HSE06+D3 run on rhombohedral Cd₃O₂H₂Br₂Cl₂ in No. 166 finished: unit cell volume (hexagonal axes) = 620.1 Å³, number of formula units Z = 3
PBEsol run on Y2NiZn3 in Pmm2 finished: unit cell volume (6 atoms) = 112.2 Å³
PBEsol run on Ba3SrSn4O12 in Im-3m finished: cell volume V = 558.2 Å³, number of formula units Z = 2
PW91 run on cubic TiSrO₃ in No. 221 finished: conventional cell volume = 61.17 Å³, number of formula units Z = 1
r2SCAN+rVV10 run on tetragonal BiCa₂ in No. 129 finished: volume of the conventional unit cell (Z = 2) = 193.9 Å³
LDA run on Na2SrPbBr6 in R3 finished: cell volume (hexagonal axes) = 925.9 Å³, number of formula units Z = 3
r2SCAN run on tetragonal AlZn₂V in No. 123 finished: volume of the conventional unit cell (4 atoms) = 55.56 Å³
LDA run on tetragonal Ga₆As₅Sb in No. 115 finished: cell volume V (12 atoms) = 279.5 Å³, volume per atom = 23.29 Å³